Calculations on monoclinic zinc aluminum telluride (space group Pc, no. 7) with r2SCAN meta-GGA yield a volume of 31.2 Å^3/atom.

With BEEF-vdW, we obtain for YNiIn (space group P-62m) a formation enthalpy of -0.51 eV/atom.

Calculations on CsTaF6 (space group P63mc) with DFT (PBE) yield a magnetization M of 0.00 μB/atom.

Calculations on cubic Mg2Ca (space group Fd-3m, no. 227) with r2SCAN meta-GGA yield a magnetization M of 0.00 μB/atom.